Task: estimate the r2SCAN+rVV10 result for YPaSe4 (C2/m).
Answer: Vzz(Y) 2.99 ×10²¹ V/m², ηQ(Y) 0.02, Vzz(Pa) 19.5 ×10²¹ V/m² and ηQ(Pa) 0.32

Task: estimate the HSE06 result for L10 MnNi (P4/mmm) (remark: doubtful: it relaxed to a cell whose proportions differ from the given one's by over 8%).
Answer: DOS within ~0.4 eV of EF 0.258 states/eV per atom, maximum phonon frequency at Γ (simulation cell) 246.6 cm⁻¹ and maximum local spin moment 4.287 μB